With DFT (LDA), we obtain for cubic InCd₃ (space group Pm3̄m, #221) a conventional cell volume of 84.36 Å³ and a number of formula units Z of 1.
Calculations on tetragonal Ni₂Pt₄ZrHf (space group I4/mmm, #139) with DFT (LDA) yield a unit-cell volume of 231.6 Å³ and a number of formula units Z of 2.
With DFT-r2SCAN, we obtain for tetragonal Co₃VSi₆ (space group P4̄c2, #116) a unit cell volume (20 atoms) of 246.6 Å³.
Calculations on monoclinic C₈H₁₀Br₂ (space group C2/c, #15) with r2SCAN+rVV10 yield a unit cell volume (Z = 4) of 820.8 Å³ and a volume per atom of 10.26 Å³.
Calculations on La2ZnNiO6 (space group R-3) with DFT-HSE06 yield a cell volume (hexagonal axes) of 344.0 Å³, a number of atoms in the cell of 30 and a volume per atom of 11.47 Å³.
Calculations on Na2Mg2NiH6 (space group Pnma) with DFT-r2SCAN yield a conventional cell volume of 505.6 Å³ and a number of formula units Z of 4.
Calculations on monoclinic Cu₄Ge₂TeSSe₄ (space group Cm, #8) with DFT-r2SCAN yield a volume of the unit cell (48 atoms) of 1047 Å³.
With EAM (force field), we obtain for Au2Cu (space group I4/mmm) a unit cell volume (Z = 2) of 91.79 Å³.
Calculations on triclinic GaAlSc₄Y₂N₈ (space group P1, #1) with DFT-PBEsol yield a conventional cell volume of 184.8 Å³ and a number of formula units Z of 1.
Calculations on tetragonal BiTaK₂O₆ (space group P4/mmm, #123) with revTPSS yield a cell volume (Z = 1) of 139.4 Å³ and a volume per atom of 13.94 Å³.
Calculations on orthorhombic SnNiMn₅Ge (space group Amm2, #38) with MACE-MPA-0 (machine-learned potential) yield a unit cell volume of 213.2 Å³ and a number of formula units Z of 2.
Calculations on orthorhombic PtRuMoV (space group Pmmm, #47) with DFT-r2SCAN yield a unit cell volume of 57.04 Å³ and a number of atoms in the cell of 4.
Calculations on rhombohedral Al₂MgSr (space group R3m, #160) with DFT-PBEsol yield a cell volume V (hexagonal axes, Z = 3) of 318.8 Å³.
Calculations on orthorhombic Au₂Si (space group Pna2₁, #33) with DFT-r2SCAN yield a volume of the conventional unit cell (12 atoms) of 220.7 Å³.
With DFT-r2SCAN, we obtain for trigonal MoCsSO₆ (space group P312, #149) a volume of the unit cell of 141.8 Å³ and a number of formula units Z of 1.
With PET-OMAD-S (machine-learned potential), we obtain for rhombohedral Ga₅PAs₄ (space group R3̄m, #166) a unit-cell volume (hexagonal axes) of 546.4 Å³, a number of formula units Z of 3 and a volume per atom of 18.21 Å³.
With DFT (LDA), we obtain for monoclinic CuNiRh₂ (space group Cm, #8) a unit cell volume of 96.22 Å³ and a number of formula units Z of 2.
With DFT-r2SCAN, we obtain for rhombohedral TiNa₂TeO₆ (space group R3, #146) a volume of the unit cell (hexagonal axes, Z = 3) of 370.8 Å³.
Calculations on tetragonal Al₂Co₄TaTi (space group P4/mmm, #123) with DFT-r2SCAN yield a conventional cell volume of 101.0 Å³ and a number of formula units Z of 1.
Calculations on δ-dinickel silicide with PET-MAD-S 1.6 (machine-learned potential) yield a unit-cell volume of 127.2 Å³ and a number of atoms in the cell of 12.
With PET-OMAD-S (machine-learned potential), we obtain for tetragonal VHfGe (space group P4/nmm, #129) a conventional cell volume (Z = 2) of 96.54 Å³.
Calculations on cubic ScBaN₃ (space group Pm3̄m, #221) with DFT-HSE06 yield a conventional cell volume of 77.98 Å³ and a number of formula units Z of 1.
With MACE-MPA-0 (machine-learned potential), we obtain for orthorhombic PdInRbO₃ (space group Imm2, #44) a cell volume (12 atoms) of 178.9 Å³.
Calculations on monoclinic InScAg₂S₄ (space group P2/m, #10) with r2SCAN+rVV10 yield a unit-cell volume of 157.0 Å³ and a number of formula units Z of 1.